| Crystal | Symmetry | Case | Theory | Remark | Result |
|---|---|---|---|---|---|
| monoclinic metaboric acid (HBO$_2$) | - | p-type carriers | HSE06 + SOC | The holes are so heavy that they may hop rather than move in bands, which the calculation assumes | thermopower at 900 K for a doping level of 1e+18 cm⁻³ 889 uV/K; thermopower at 900 K for a doping level of 1e+19 cm⁻³ 691 uV/K; thermopower at 900 K for a doping level of 1e+20 cm⁻³ 492 uV/K; thermopower at 900 K for a doping level of 1e+21 cm⁻³ 295 uV/K |
| La3CuSiSe7 | P63 | electrons | HSE06 + SOC | - | thermopower at 900 K for a doping level of 1e+18 cm⁻³ -620 uV/K; thermopower at 900 K for a doping level of 1e+19 cm⁻³ -422 uV/K; thermopower at 900 K for a doping level of 1e+20 cm⁻³ -226 uV/K; thermopower at 900 K for a doping level of 1e+21 cm⁻³ -43 uV/K |
| chalcopyrite magnesium germanium phosphide | - | p-type carriers | r2SCAN + SOC | - | thermopower at 900 K for a doping level of 1e+18 cm⁻³ 702 uV/K; thermopower at 900 K for a doping level of 1e+19 cm⁻³ 504 uV/K; thermopower at 900 K for a doping level of 1e+20 cm⁻³ 315 uV/K; thermopower at 900 K for a doping level of 1e+21 cm⁻³ 154 uV/K |
| BaPdS$_2$ | #63 | p-type carriers | r2SCAN + SOC | The undoped crystal's own electrons and holes change the coefficient by 10 μV/K or more up to 10¹⁸ per cm³ at 300 K, up to 10¹⁹ at 600 K and up to 10²⁰ at 900 K, and the second set's often at heavier doping and lower temperature too. Those values, of which some even have their sign reversed, hang on the gap, and on giving electrons and holes the same relaxation time. r2SCAN usually makes a gap too narrow. HSE06 gives these bands a gap of 1.19 eV | thermopower at 900 K for a doping level of 1e+18 cm⁻³ -111 uV/K; thermopower at 900 K for a doping level of 1e+19 cm⁻³ -76 uV/K; thermopower at 900 K for a doping level of 1e+20 cm⁻³ 188 uV/K; thermopower at 900 K for a doping level of 1e+21 cm⁻³ 147 uV/K |
| CoSi$_3$Tb | #107 | p-type carriers | r2SCAN + SOC | The undoped crystal's own electrons and holes change the coefficient by 10 μV/K or more up to 10²¹ per cm³ at 300 K, up to 10²¹ at 600 K and up to 10²¹ at 900 K, and the second set's often at heavier doping and lower temperature too. Those values, of which some even have their sign reversed, hang on the overlap, and on giving electrons and holes the same relaxation time | thermopower at 900 K for a doping level of 1e+18 cm⁻³ -1 uV/K; thermopower at 900 K for a doping level of 1e+19 cm⁻³ -1 uV/K; thermopower at 900 K for a doping level of 1e+20 cm⁻³ -1 uV/K; thermopower at 900 K for a doping level of 1e+21 cm⁻³ 1 uV/K |
| Ag$_2$BaSe$_2$SiTe$_2$ | #5 | p-type carriers | r2SCAN + SOC | The undoped crystal's own electrons and holes change the coefficient by 10 μV/K or more up to 10¹⁸ per cm³ at 600 K and up to 10¹⁹ at 900 K, and the second set's often at heavier doping and lower temperature too. Those values hang on the gap, and on giving electrons and holes the same relaxation time. r2SCAN usually makes a gap too narrow. HSE06 gives these bands a gap of 0.93 eV | thermopower at 900 K for a doping level of 1e+18 cm⁻³ 185 uV/K; thermopower at 900 K for a doping level of 1e+19 cm⁻³ 308 uV/K; thermopower at 900 K for a doping level of 1e+20 cm⁻³ 144 uV/K |
| BiGa$_2$S$_4$ | #126 | p-type carriers | r2SCAN + SOC | - | thermopower at 900 K for a doping level of 1e+18 cm⁻³ 785 uV/K; thermopower at 900 K for a doping level of 1e+19 cm⁻³ 587 uV/K; thermopower at 900 K for a doping level of 1e+20 cm⁻³ 389 uV/K; thermopower at 900 K for a doping level of 1e+21 cm⁻³ 191 uV/K |
| Ruddlesden–Popper Cl$_2$Cs$_2$I$_2$Sn | - | electron transport | HSE06 + SOC | - | thermopower at 900 K for a doping level of 1e+18 cm⁻³ -558 uV/K; thermopower at 900 K for a doping level of 1e+19 cm⁻³ -361 uV/K; thermopower at 900 K for a doping level of 1e+20 cm⁻³ -178 uV/K; thermopower at 900 K for a doping level of 1e+21 cm⁻³ -77 uV/K |
| Bi$_2$Se$_2$Te | #160 | electron transport | HSE06 + SOC | - | thermopower at 900 K for a doping level of 1e+19 cm⁻³ -81 uV/K; thermopower at 900 K for a doping level of 1e+20 cm⁻³ -112 uV/K |
| CuSe2Cl | P21/c | electrons | r2SCAN + SOC | The undoped crystal's own electrons and holes change the coefficient by 10 μV/K or more up to 10¹⁸ per cm³ at 600 K and up to 10¹⁹ at 900 K, and the second set's often at heavier doping and lower temperature too. Those values hang on the gap, and on giving electrons and holes the same relaxation time. r2SCAN usually makes a gap too narrow | thermopower at 900 K for a doping level of 1e+18 cm⁻³ -232 uV/K; thermopower at 900 K for a doping level of 1e+19 cm⁻³ -364 uV/K; thermopower at 900 K for a doping level of 1e+20 cm⁻³ -269 uV/K; thermopower at 900 K for a doping level of 1e+21 cm⁻³ -116 uV/K |
| N$_2$PtS$_2$ | #12 | electron transport | HSE06 + SOC | - | thermopower at 900 K for a doping level of 1e+18 cm⁻³ -818 uV/K; thermopower at 900 K for a doping level of 1e+19 cm⁻³ -620 uV/K; thermopower at 900 K for a doping level of 1e+20 cm⁻³ -422 uV/K; thermopower at 900 K for a doping level of 1e+21 cm⁻³ -223 uV/K |
| Ca$_2$OTe | #129 | electron transport | HSE06 + SOC | - | thermopower at 900 K for a doping level of 1e+18 cm⁻³ -528 uV/K; thermopower at 900 K for a doping level of 1e+19 cm⁻³ -332 uV/K; thermopower at 900 K for a doping level of 1e+20 cm⁻³ -150 uV/K |
| S$_3$Sn$_4$Te | #6 | p-type carriers | HSE06 + SOC | - | thermopower at 900 K for a doping level of 1e+18 cm⁻³ 189 uV/K; thermopower at 900 K for a doping level of 1e+19 cm⁻³ 343 uV/K; thermopower at 900 K for a doping level of 1e+20 cm⁻³ 164 uV/K |
| TiO(SO4) | Pnma | holes | HSE06 + SOC | - | thermopower at 900 K for a doping level of 1e+18 cm⁻³ 756 uV/K; thermopower at 900 K for a doping level of 1e+19 cm⁻³ 558 uV/K; thermopower at 900 K for a doping level of 1e+20 cm⁻³ 358 uV/K; thermopower at 900 K for a doping level of 1e+21 cm⁻³ 154 uV/K |
| Bi$_3$O$_7$Sc | #20 | electron transport | r2SCAN + SOC | The undoped crystal's own electrons and holes change the coefficient by 10 μV/K or more up to 10²⁰ per cm³ at 300 K, up to 10²¹ at 600 K and up to 10²¹ at 900 K, and the second set's often at heavier doping and lower temperature too. Those values hang on the overlap, and on giving electrons and holes the same relaxation time. r2SCAN can close a real gap. HSE06 gives these bands a gap of 0.12 eV | thermopower at 900 K for a doping level of 1e+18 cm⁻³ -18 uV/K; thermopower at 900 K for a doping level of 1e+19 cm⁻³ -19 uV/K; thermopower at 900 K for a doping level of 1e+20 cm⁻³ -28 uV/K; thermopower at 900 K for a doping level of 1e+21 cm⁻³ -62 uV/K |
| GeAs4Te7 | P-3m1 | holes | r2SCAN + SOC | The undoped crystal's own electrons and holes change the coefficient by 10 μV/K or more up to 10¹⁸ per cm³ at 300 K, up to 10¹⁹ at 600 K and up to 10²⁰ at 900 K, and the second set's often at heavier doping and lower temperature too. Those values, of which some even have their sign reversed, hang on the gap, and on giving electrons and holes the same relaxation time. r2SCAN usually makes a gap too narrow | thermopower at 900 K for a doping level of 1e+20 cm⁻³ 157 uV/K; thermopower at 900 K for a doping level of 1e+21 cm⁻³ 81 uV/K |